Crystal & Symmetry & Theory & Result \\
\hline
ErTl3 & Pm-3m & DFT-r2SCAN & cell volume V (Z = 1) 104.1 Å³ \\
NbRu & P-6m2 & DFT-PBEsol & unit cell volume (2 atoms) 30.70 Å³ \\
Cu8Mg4Ge4Te15Se & Cm & HSEsol & cell volume V 1750 Å³; number of formula units Z 2 \\
cotunnite HfO2 & Pnma & DFT-HSE06 & cell volume V 118.7 Å³; number of atoms in the cell 12 \\
Pd3Sn & Pmmn & DFT-PBE & volume of the conventional unit cell 134.4 Å³; number of atoms in the cell 8 \\
CsV2P2 & I4/mmm & DFT-PBEsol & unit cell volume (Z = 2) 220.9 Å³ \\
Zr2NiGe2 & C2/m & DFT (LDA) & volume of the unit cell 321.8 Å³; number of formula units Z 4 \\
Pd3Al2 & I4/mmm & PET-OMat-S (machine-learned potential) & cell volume (Z = 2) 146.8 Å³ \\